Ag2PbInF8 (P-1) | r2SCAN | energy above hull: 44 meV/atom | cohesive energy: 3.58 eV/atom | density: 6.55 g/cm³ | formation energy with spin-orbit coupling: -2.045 eV/atom
V2CuSb3 (P-4m2) | r2SCAN | states at Fermi level with spin-orbit coupling: 0.23 per eV per atom
Cu3Ag (Cmmm) | r2SCAN | interband ε2 (3 eV): 6.1 | interband ε2 (5 eV): 5.1
Ca4AgSnN2 (Amm2) | r2SCAN | elastic constant (C11): 122 GPa | elastic constant (C12): 20.8 GPa | elastic constant (C13): 31.7 GPa | elastic constant (C22): 111 GPa | elastic constant (C23): 28.6 GPa | elastic constant (C33): 78.5 GPa
Cu3Au2Si (Cm) | r2SCAN | shear modulus: 28.7 GPa | Young's modulus: 80.5 GPa | Poisson ratio: 0.40 | density: 12.1 g/cm³ | hydrostatic bulk modulus: 136 GPa | universal anisotropy index: 4.1
Mg3NbO5 (P1) | r2SCAN | density: 4.44 g/cm³ | energy above competing phases: 49 meV/atom | cohesive energy: 5.76 eV/atom
YAu2 (I4/mmm) | r2SCAN | rms displacement at 298 K (Y, c): 0.080 Å | rms displacement at 298 K (Y, perpendicular to c): 0.080 Å | rms displacement at 298 K (Au, c): 0.084 Å | rms displacement at 298 K (Au, perpendicular to c): 0.105 Å
CsRbSiSe3 (C2/m) | r2SCAN+rVV10 | electron density of states mass: 1.3 m_e | effective density of conduction states at 300 K: 3.6e+19 per cm³ | distance to the next conduction band: 0.64 eV | hole mass: 2.1 m_e | hole density of states mass: 1.9 m_e | effective density of valence states at 300 K: 6.8e+19 per cm³
NaRhSe2 (R3m) | HSE06 | formation energy: -0.90 eV per atom
Ca3AgAu2In3 (P-62m) | r2SCAN | shear modulus: 23.4 GPa | Young's modulus: 62.0 GPa | Poisson ratio: 0.33 | density: 7.47 g/cm³ | hydrostatic bulk modulus: 58.2 GPa | universal anisotropy index: 1.3
Sr2ZrGeS5 (Cmc21) | r2SCAN | electron density of states mass: 1.6 m_e | effective density of conduction states at 300 K: 5e+19 per cm³ | distance to the next conduction band: 0.03 eV | hole mass: 0.97 m_e | hole density of states mass: 1.5 m_e | effective density of valence states at 300 K: 4.6e+19 per cm³
CaSc3O4(0001) surface (R-3m) | r2SCAN | work function: 3.55 eV
Cs3Pb2Cl4F3 (Imm2) | r2SCAN shifted to the HSE06 gap + spin-orbit coupling | refractive index at 589 nm (along a): 1.73 | refractive index at 589 nm (along b): 1.81 | refractive index at 589 nm (along c): 1.96
La2Pd3AuAs4 (P-4m2) | r2SCAN | permittivity at 633 nm (ε1): 3.6 | permittivity at 633 nm (ε2): 15
CePdAl3(100) surface (I4mm), film thickness 10.6 Å | r2SCAN+D3(BJ) | density of states within about 0.2 eV of the Fermi level: 1.454 states/eV per atom
Cr4Ga (R-3m), temperature: 300 | Boltzmann equation in r2SCAN | mean width of the phonons, as a share of their frequency, at 300 K by the Boltzmann equation in r2SCAN: 0.30 % | share of the lattice thermal conductivity that is tunnelling between modes at 300 K by the Boltzmann equation in r2SCAN: 1.00 %
hexagonal Rb3Bi (P63/mmc) | r2SCAN+rVV10 | bulk modulus: 11 GPa
Tm4Os7Ge6 (Im-3m) | r2SCAN | formation energy: -0.50 eV per atom
Y6InSe3 (P21/m) | r2SCAN+rVV10 | states at the Fermi level: 0.51 per eV per atom
R-3m Bi(01-12) on Cm AlGa3N4(010) [wurtzite (11-20)] | r2SCAN+rVV10 with HSE06 band edges (remark: this method failed a lab check: a barrier's change between two metals on one substrate) | electron barrier: 1.64 eV | hole barrier: 2.10 eV
Nowotny–Juza lithium zinc phosphide, geometry: r2SCAN | LC-ωPBE | calculated band gap: 5.98 eV; vs lab value: band gap 2.04 eV (half-Heusler)
Im-3m W(110) on P-3m1 SnS2(0001) | r2SCAN+rVV10 | shortest distance across: 2.26 Å | interface dipole: -0.88 eV
ScSbTi4O11 (Cm) | r2SCAN | formation energy: -3.03 eV per atom
amorphous silicon strontium aluminum oxide (Si0.51Sr0.34Al0.15O1.585) | r2SCAN+rVV10 (remark: a learned potential made the glass) | density: 3.28 g/cm³
C6H2KN3O7 (P21/m), electrons as charge carriers | r2SCAN + spin-orbit coupling (remark: The electrons are so heavy that they may hop rather than move in bands, which the calculation assumes) | Seebeck coefficient at 900 K (doping 1e+18 per cm³): -807 μV/K | Seebeck coefficient at 900 K (doping 1e+19 per cm³): -608 μV/K | Seebeck coefficient at 900 K (doping 1e+20 per cm³): -410 μV/K | Seebeck coefficient at 900 K (doping 1e+21 per cm³): -208 μV/K
ScTiP (P4/nmm) | r2SCAN | absorption of a small sphere in water (400 to 700 nm): 15 μm²/μm³ | absorption of a small sphere in water (700 to 1350 nm): 7.0 μm²/μm³
Li2CdSnS4 (Pmn21), Sn vacancy, in the growth that favours it most | r2SCAN with HSE06 band edges (remark: further charges may be stable) | formation energy with Fermi level at valence band top (charge +2): -0.68 eV | formation energy with Fermi level at valence band top (charge +1): 0.77 eV | formation energy with Fermi level at valence band top (charge 0): 2.44 eV | formation energy with Fermi level at valence band top (charge -1): 5.06 eV | formation energy with Fermi level at valence band top (charge -2): 7.33 eV | formation energy with Fermi level at valence band top (charge -3): 10.71 eV
EuF3 (Pnma) | PBEsol | formation energy: -3.67 eV per atom; vs lab value: formation enthalpy -1571 kJ/mol (298 K)
Cs2SnTe4 (Pnma) | r2SCAN+rVV10 | electrons per atom (filled shells, Cs 5p): 6.0 | band centre from the valence band top (filled shells, Cs 5p): -8.44 eV | electrons per atom (filled shells, Sn 5s): 1.4 | band centre from the valence band top (filled shells, Sn 5s): -7.53 eV | electrons per atom (filled shells, Sn 5p): 2.3 | electrons per atom (filled shells, Te 5s): 1.8
C18H18O2 (P-1) | r2SCAN+rVV10 | mean Bader basin volume (C): 10.4 Å³ | mean Bader basin volume (H): 6.5 Å³ | mean Bader basin volume (O): 16.6 Å³
ordered Hf0.5Zr0.5O2 (Pc), gallium-for-hafnium substitution adjacent to a titanium-for-hafnium substitution (GaHf–TiHf), long-range-ordered alloy | PBE0 (remark: the host may rearrange around Ga_Hf–Ti_Hf(+1); the host may rearrange around Ga_Hf(+1)) | binding energy (positive if they attract) (Ga_Hf(+1) + Ti_Hf(0) → Ga_Hf–Ti_Hf(+1)): 0.37 eV
Pd4Zn2CdSn (P4/mmm) | r2SCAN | density of states within about 0.2 eV of the Fermi level: 0.363 states/eV per atom